hexagonal La2O2S (space group P-3m1), at 300 K | r2SCAN | cubic-to-harmonic force ratio in percent at classical thermal displacements 14 | percent of heat-carrying phonon scattering due to four-phonon processes 4 | Wigner coherence term as a percentage of total κL 1
C2H10N2O8P2Zn2 (space group #15) | r²SCAN+rVV10 | principal EFG component Vzz at the N site 2.33 ×10²¹ V/m² | N quadrupolar asymmetry parameter ηQ 0.57 | size of the N NMR quadrupolar coupling CQ 1.15 MHz | highest NQR transition frequency for N 1.03 MHz | principal EFG component Vzz at the Zn site 2.62 ×10²¹ V/m² | Zn quadrupolar asymmetry parameter ηQ 0.68
C17H9Cl2NO3Zn (space group #2) | r²SCAN+rVV10 | hole eff. mass (3° from a) 2.2 m_e | effective hole mass along a direction 5 degrees from the crystallographic b axis 7.2 m_e | hole effective mass mh* at 5° from the (001) normal 21 m_e
Pd2Pt8Ga (space group #12) | r2SCAN | Drude plasma energy ħΩ_p 3.59 eV | RMS Fermi velocity 2.70 ×10⁵ m/s | product of electrical resistivity ρ and carrier mean free path λ 11.9 ×10⁻¹⁶ Ω m² | lowest plasma frequency ωp 3.28 eV | largest principal value of ωp 3.78 eV | ρ × λ (best axis) 10.6 ×10⁻¹⁶ Ω m²
LaNiO3 (space group #167), Ru-on-Ni substitution (RuNi), x_Ru = 12.5% | r²SCAN+rVV10 (remark: doubtful) | N(E) within ~0.4 eV of EF 0.137 states/eV per atom
Ba2Sc2O5 (space group P4/mmm), electrons | HSE06 + spin-orbit coupling | thermoelectric power at 600 K and a carrier density of 1e+18 cm⁻³ -545 uV/K | thermoelectric power at 600 K and a carrier density of 1e+19 cm⁻³ -348 uV/K | thermoelectric power at 600 K and a carrier density of 1e+20 cm⁻³ -165 uV/K | thermoelectric power at 600 K and a carrier density of 1e+21 cm⁻³ -46 uV/K
HgC4N2H4Br2 (space group #12), free carriers (electrons) | HSE06 + spin-orbit coupling | thermoelectric power at 300 K and a carrier density of 1e+18 cm⁻³ -558 uV/K | thermoelectric power at 300 K and a carrier density of 1e+19 cm⁻³ -362 uV/K | thermoelectric power at 300 K and a carrier density of 1e+20 cm⁻³ -176 uV/K | thermoelectric power at 300 K and a carrier density of 1e+21 cm⁻³ -53 uV/K
EuBS3O12 (space group #15) | r²SCAN shifted to the HSE06 gap | theoretical offset of the absorption onset above the band gap 0.00 eV | lowest photon energy with direct absorption coefficient α_dir ≥ 10 μm⁻¹ 2.78 eV | direct absorption coefficient at 589 nm 0.00 per μm | ideal solar cell efficiency for a 0.5 μm thick absorber with direct absorption only 8.0 %
rhombohedral barium bismuthate, +0.8% uniaxial deformation along [0001] | optB88-vdW | E(ε) − E(0) 0.454 meV/atom | uniaxial tensile stress (negative in compression) 1.002 GPa
InTi3N2 (space group #194) | anisotropic Eliashberg theory in r²SCAN | anisotropic Eliashberg Tc (r2SCAN, with any spin-orbit correction) 8.2 K
Sr2Zr3O8 (space group #12), F-on-O substitution (FO), Wyckoff position 8j (0.1, 0.22, 0.89), chemical potential limit giving the lowest defect formation energy | r²SCAN with HSE06 band edges (remark: further charges may be stable) | formation energy in the +1 charge state with the Fermi level at the valence band maximum -3.95 eV | formation energy in the 0 charge state with the Fermi level at the valence band maximum 0.83 eV
Ba2NiRhSi2 (space group #115) | r²SCAN+rVV10 | distance between the nearest nickel and silicon atoms 2.33 Å | distance between the nearest rhodium and silicon atoms 2.33 Å | distance between the nearest barium and silicon atoms 3.33 Å
hexagonal GdPdAl | r2SCAN | L* value 76 | redness (a*) 0.00 | CIELAB b* (+ yellow, − blue) 4 | metric chroma C*ab 4
C12H11NO3 (space group P-1) | r²SCAN+rVV10 | hole mass along an axis tilted 35° from [101] 2.7 m_e | hole mass along an axis tilted 19° from [10−1] 5.9 m_e
Ag3BiCd2O6 (space group #12), neutral Bi vacancy defect (VBi), Bi-rich chemical potentials | r2SCAN | energy of formation with atoms fixed at their unrelaxed positions 10.45 eV
CaScAuSn (space group #216) | r2SCAN | average Bader volume of Ca 13.2 Å³ | average Bader volume of Sc 13.2 Å³ | average Bader volume of Au 31.7 Å³ | average Bader volume of Sn 34.7 Å³
Ru3CoCu6Al2 (space group Cm), +4.5% uniaxial strain along [010], other dimensions held | r2SCAN (remark: doubtful) | E(ε) − E(0) 22.30 meV/atom | uniaxial tensile stress (negative in compression) 12.13 GPa
Sr3CaPtO6 (space group R-3c) | r2SCAN | low-frequency dielectric constant 12.4
LiNiN (space group #187), double counting: fixed, bands: r2scan, kelvin: 600 | r²SCAN+DMFT at 600 K with a fixed double counting, paramagnetic | energy gap from paramagnetic DMFT 0.0 eV | m*/m_band (DMFT) 1.31 | linear specific-heat coefficient γ (DMFT, per f.u.) 3.0 mJ/(mol K²) | largest dynamically screened local magnetic moment along a single axis in the paramagnetic phase (DMFT) 0.11 μB | largest instantaneous local magnetic moment along one axis from DMFT 1.13 μB
SrMg2Hg2 (space group #139), +2.4% biaxial strain parallel to (100) | PBEsol | theoretical energy band gap 0.00 eV
Sc3FeAl3Sn2 (space group #189) | r2SCAN (remark: The state that began with all its spins parallel has lost its moments, and lies 46 meV per spin above this order in r2SCAN, which is far less than parallel spins do in the model. So its spins don't follow the model, and none of these values can be relied on) | T_MFA 457 K | Curie–Weiss temperature -576 K | spin-wave bandwidth 147 meV | maximum spin wave speed c_max 89 km/s
PbAm2O2 (space group #139) | r2SCAN | principal EFG component Vzz at the Pb site -49.4 ×10²¹ V/m² | Pb quadrupolar asymmetry parameter ηQ 0.00 | principal EFG component Vzz at the O site -0.40 ×10²¹ V/m² | O quadrupolar asymmetry parameter ηQ 0.00 | size of the O NMR quadrupolar coupling CQ 0.249 MHz | highest NQR transition frequency for O 0.075 MHz
Ba3Zr2TiO9 (space group #164), free carriers (electrons) | HSE06 + spin-orbit coupling | thermoelectric power at 900 K and a carrier density of 1e+18 cm⁻³ -743 uV/K | thermoelectric power at 900 K and a carrier density of 1e+19 cm⁻³ -544 uV/K | thermoelectric power at 900 K and a carrier density of 1e+20 cm⁻³ -348 uV/K | thermoelectric power at 900 K and a carrier density of 1e+21 cm⁻³ -163 uV/K
Ta5Te2 (space group #139) | rev-vdW-DF2 | theoretical energy band gap 0.00 eV